Simulation summary

compound; space group; method; remark; result
RuOCl2; No. 71; r²SCAN+rVV10; -; magnetic moment 0.00 μB/formula unit
NiCu3Cs4As4; No. 1; r²SCAN+rVV10; another spin order may be lower; net moment per formula unit 1.53 μB
calcium titanate; No. 161; r2SCAN meta-GGA; -; magnetic moment 0.00 μB/formula unit
V2Nb2MgO8; No. 5; r²SCAN+U; -; total magnetic moment 0.00 μB per formula unit
PdMg2Eu; No. 63; DFT (PBE); -; net magnetic moment 7.13 μB per formula unit
rhodium diphosphide; No. 205; optB86b-vdW; -; total magnetic moment per formula unit 0.00 μB
Co3Rh2; No. 139; DFT-LDA; -; total magnetic moment 4.72 μB/formula unit
AuSr2Si3; No. 191; r2SCAN meta-GGA; -; net magnetic moment 0.00 μB per formula unit
hexagonal InSc3; -; r²SCAN+D3; -; net magnetisation per formula unit 1.9 μB
potassium tetratitanate; No. 12; r2SCAN meta-GGA; -; net magnetisation per formula unit 0.00 μB
CrNi7La16O24F16; No. 2; r²SCAN+U; the magnetic order is undecided; net moment 6.00 μB/formula unit
Ba2SrRuO6; Fm-3m; PBEsol+SOC; -; net moment 1.93 μB/formula unit
WTiLi2O6; No. 34; r2SCAN meta-GGA; -; net magnetisation per formula unit 0.00 μB
Mn4Sb2O9; No. 55; PBE+U; another spin order may be lower; total magnetic moment 16.00 μB/formula unit
Ga8Ir3Np3; No. 12; r2SCAN meta-GGA; -; total magnetic moment per formula unit 0.00 μB
Al3Na3Sb4; No. 220; r2SCAN meta-GGA; -; total spin moment 0.00 μB per formula unit
BiLu2LaO6; No. 26; r2SCAN meta-GGA; -; total spin moment 0.00 μB/formula unit
NiAgSrF6; No. 163; PBE+U; another spin order may be lower; net magnetic moment 1.00 μB per formula unit
SnHgAg2TeS3; No. 1; HSEsol; -; total moment μ_tot 0.00 μB per formula unit
Co4IrTi; No. 216; WC; -; total spin moment per formula unit 5.79 μB
C6P2O5; No. 5; r2SCAN meta-GGA; -; magnetic moment 0.00 μB per formula unit
CrCuSrS3; No. 11; r2SCAN meta-GGA; -; magnetic moment 0.00 μB/formula unit
Mn3Sb2Te2; C2/m; DFT (PBE); -; net moment per formula unit 0.00 μB
ferrous chloride; No. 166; DFT-LDA; other calculations of this phase find no net moment; total magnetic moment per formula unit 4.00 μB